According to DFT (PBEsol), ordered Hg$_{0.6}$Zn$_{0.4}$Se (Cm, monoclinic) has a unit-cell volume (20 atoms) of 522.6 Å³.
According to DFT (PBEsol), CoCu (Cmmm, orthorhombic) has a unit-cell volume (Z = 2) of 43.77 Å³ and a volume per atom of 10.94 Å³.